Computed values

formula; symmetry; method; result
CoMoTa; Ima2; r²SCAN; "electrons per atom (filled shells, Ta 5d) 4.0; band centre from the Fermi level (filled shells, Ta 5d) -2.48 eV; electrons per atom (filled shells, Mo 4d) 5.3; band centre from the Fermi level (filled shells, Mo 4d) -2.41 eV; electrons per atom (filled shells, Co 3d) 7.8; band centre from the Fermi level (filled shells, Co 3d) -2.34 eV"
ZrF₄·3H₂O; P1̄; r²SCAN+rVV10; "electrons per atom (filled shells, F 2p) 5.6; band centre from the valence band top (filled shells, F 2p) -2.12 eV"
AuCeTlSe₃; Cmcm; r²SCAN+rVV10; "electrons per atom (filled shells, Tl 6s) 1.9; band centre from the valence band top (filled shells, Tl 6s) -4.55 eV; electrons per atom (filled shells, Tl 6p) 1.0; electrons per atom (filled shells, Ce 5d) 2.2; electrons per atom (filled shells, Ce 4f) 1.1; band centre from the valence band top (filled shells, Ce 4f) -0.90 eV"
KNaCe2S4; Imma; r²SCAN+rVV10; "electrons per atom (filled shells, K 3p) 6.0; band centre from the valence band top (filled shells, K 3p) -14.25 eV; electrons per atom (filled shells, Ce 5d) 1.7; electrons per atom (filled shells, Ce 4f) 1.2; band centre from the valence band top (filled shells, Ce 4f) -0.45 eV; electrons per atom (filled shells, S 3p) 4.8"
Fe(SCN)2; C2/m; r²SCAN+rVV10; "electrons per atom (filled shells, Fe 3d) 6.3; band centre from the valence band top (filled shells, Fe 3d) -3.19 eV; electrons per atom (filled shells, C 2p) 2.1; band centre from the valence band top (filled shells, C 2p) -5.64 eV; electrons per atom (filled shells, N 2p) 3.7; band centre from the valence band top (filled shells, N 2p) -5.37 eV"
PtP₂O₆F₂; P3̄; r²SCAN+rVV10; "electrons per atom (filled shells, Pt 5d) 7.6; band centre from the valence band top (filled shells, Pt 5d) -3.44 eV; electrons per atom (filled shells, P 3p) 1.0; band centre from the valence band top (filled shells, P 3p) -5.93 eV; electrons per atom (filled shells, O 2p) 5.0; band centre from the valence band top (filled shells, O 2p) -3.58 eV"
HfMg; Pmmn; r²SCAN; "electrons per atom (filled shells, Hf 5d) 3.3; band centre from the Fermi level (filled shells, Hf 5d) -1.61 eV"
Sn₃BiSe₆; P2₁/m; r²SCAN+rVV10; "electrons per atom (filled shells, Bi 6s) 2.0; band centre from the Fermi level (filled shells, Bi 6s) -10.85 eV; electrons per atom (filled shells, Bi 6p) 2.3; electrons per atom (filled shells, Sn 5s) 1.6; band centre from the Fermi level (filled shells, Sn 5s) -6.86 eV; electrons per atom (filled shells, Sn 5p) 1.9"
C₈H₁₆N₆O₆S₂; P1̄; r²SCAN+rVV10; "electrons per atom (filled shells, C 2p) 2.6; band centre from the valence band top (filled shells, C 2p) -4.43 eV; electrons per atom (filled shells, H 1s) 0.5; band centre from the valence band top (filled shells, H 1s) -6.69 eV; electrons per atom (filled shells, O 2p) 4.9; band centre from the valence band top (filled shells, O 2p) -2.58 eV"
CoCaTeO₆; Cc; r²SCAN+U; "electrons per atom (filled shells, Co 3d) 6.9; band centre from the valence band top (filled shells, Co 3d) -3.29 eV; electrons per atom (filled shells, Te 5s) 0.7; band centre from the valence band top (filled shells, Te 5s) -9.15 eV; electrons per atom (filled shells, Te 5p) 1.2; band centre from the valence band top (filled shells, Te 5p) -5.20 eV"
ZrRb₂H₆; Ama2; r²SCAN; "electrons per atom (filled shells, Rb 4p) 6.0; band centre from the valence band top (filled shells, Rb 4p) -10.13 eV; electrons per atom (filled shells, Zr 4d) 2.9; band centre from the valence band top (filled shells, Zr 4d) -1.04 eV; electrons per atom (filled shells, H 1s) 1.3; band centre from the valence band top (filled shells, H 1s) -1.39 eV"
NiCo₅Sc₂B₂; P4/mbm; r²SCAN; "electrons per atom (filled shells, Sc 3d) 2.0; band centre from the Fermi level (filled shells, Sc 3d) -2.58 eV; electrons per atom (filled shells, Co 3d) 7.9; band centre from the Fermi level (filled shells, Co 3d) -2.13 eV; electrons per atom (filled shells, Ni 3d) 8.7; band centre from the Fermi level (filled shells, Ni 3d) -2.31 eV"
Sc4Mo2In3C3; C2/c; r²SCAN; "electrons per atom (filled shells, In 5p) 2.3; band centre from the Fermi level (filled shells, In 5p) -2.61 eV; electrons per atom (filled shells, C 2p) 3.3; band centre from the Fermi level (filled shells, C 2p) -3.52 eV"
C₁₂H₁₂AgN₃O₅; P1̄; r²SCAN+rVV10; "electrons per atom (filled shells, Ag 4d) 9.9; band centre from the valence band top (filled shells, Ag 4d) -1.53 eV; electrons per atom (filled shells, C 2p) 2.7; band centre from the valence band top (filled shells, C 2p) -5.73 eV; electrons per atom (filled shells, O 2p) 4.5; band centre from the valence band top (filled shells, O 2p) -4.35 eV"
Ca3LaPt8; P3m1; r²SCAN; "electrons per atom (filled shells, La 5d) 2.3; band centre from the Fermi level (filled shells, La 5d) -3.35 eV; electrons per atom (filled shells, La 4f) 0.2; band centre from the Fermi level (filled shells, La 4f) -2.58 eV; electrons per atom (filled shells, Pt 5d) 9.1; band centre from the Fermi level (filled shells, Pt 5d) -3.34 eV"
Mg₆BaGe₂; P4/mmm; r²SCAN; "electrons per atom (filled shells, Ba 5p) 6.0; band centre from the Fermi level (filled shells, Ba 5p) -13.79 eV; electrons per atom (filled shells, Ge 4s) 1.7; band centre from the Fermi level (filled shells, Ge 4s) -8.30 eV; electrons per atom (filled shells, Ge 4p) 4.0; band centre from the Fermi level (filled shells, Ge 4p) -2.28 eV"